DFT results

Formula	Space group	Theory	Remark	Heat of formation [eV per atom]	lab value
CeInKSe3	P2_1/m	r²SCAN+rVV10	-	-1.47	-
GeMn2Se4	I-42m	r²SCAN+rVV10	-	-0.64	-
RbTi2(PO4)3	R-3c	rev-vdW-DF2	-	-2.67	-
AuCu3	Pmmm	SCAN	doubtful: it includes the strain energy of another functional's geometry	-0.04	AuCu3 (L12, Pm-3m): formation enthalpy = -26.8 kJ/mol, or -0.0694 eV/atom